Computed values

Q: What does r2SCAN+rVV10 give for HgSi2O4Cl2 (space group R-3m, no. 166)?
A: The crystal density is 3.34 g/cm^3, the signed distance to the hull of all other phases (positive above) is 75 meV/atom and the E_coh per atom is 4.95 eV/atom.

Q: What does DFT (PBE) give for spinel nickel orthogermanate?
A: The crystal density is 5.87 g/cm^3, the signed distance to the hull of all other phases (positive above) is 81 meV/atom and the E_coh per atom is 4.76 eV/atom.

Q: What does DFT (PBEsol) give for half-Heusler BiNiMg?
A: The incompressibility is 76 GPa.

Task: estimate the DFT (r2SCAN) result for Zn4NaP3 (space group R-3m, no. 166).
Answer: net magnetization 0.00 Bohr magnetons per atom

Task: estimate the DFT (r2SCAN) result for RbFeC2O6 (space group P-42_1m, no. 113).
Answer: crystal density 2.87 g/cm^3, signed distance to the hull of all other phases (positive above) 53 meV/atom and E_coh per atom 5.37 eV/atom

Measurements on TiO2 (rutile, P42/mnm) find a mean surface energy of 2.2 J/m² (calorimetry).
Task: estimate the DFT-LDA result for the (110) surface plane of rutile titania (space group P4_2/mnm, no. 136) (9.7 Å slab).
Answer: γ_surf 1.12 J/m2

Q: What does PBE+SOC give for zinc blende gallium(III) antimonide ((001) plane strained biaxially by +2%)?
A: The cell volume per atom is 30.7 Å^3/atom.

Q: What does DFT (PBE) give for Al4Si2C5 (space group R-3m, no. 166)?
A: The incompressibility is 174 GPa.

Q: What does r2SCAN+rVV10 give for LaRhSb (space group Pnma)?
A: The crystal density is 8.68 g/cm^3, the signed distance to the hull of all other phases (positive above) is -21 meV/atom, the E_coh per atom is 5.39 eV/atom and the electronic density of states at the Fermi level N(EF) is 0.74 per eV per atom.

Q: What does PBEsol, Reuss's bound at 300 K give for Ga3Si5P2 (space group Pmm2)?
A: The Reuss lower bound on the bulk modulus at T = 300 K from GGA-PBEsol is 80.9 GPa.

Task: estimate the SevenNet-0 (machine-learned potential) result for VWHfC2 (space group R3m, no. 160).
Answer: lowest q = 0 optical phonon frequency ν_opt (minus sign if imaginary) 84.85 1/cm

Task: estimate the PBEsol result for Si: the Si(001) surface with 1 B, 2 P and 1 H added, structure ac082c.
Answer: energy difference ΔE with respect to the starting configuration -1.68 eV

Q: What does r2SCAN+rVV10 give for Na2KPO4 (space group P-1, no. 2)?
A: The crystal density is 2.75 g/cm^3, the signed distance to the hull of all other phases (positive above) is 8 meV/atom and the E_coh per atom is 4.67 eV/atom.

Task: estimate the DFT-LDA result for the (110) surface plane of Ni2CoSi6 (space group Immm, no. 71) (12.3 Å slab) (remark: doubtful: it includes the strain energy of another functional's geometry).
Answer: γ_surf 1.52 J/m2

Q: What does r2SCAN+rVV10 give for phenacite-type germanium(IV) nitride?
A: The net magnetization is 0.00 Bohr magnetons per atom.

Q: What does r2SCAN+rVV10 give for Li2SiN2 (space group I-42d, no. 122)?
A: The enthalpy of formation is -1.16 eV/atom.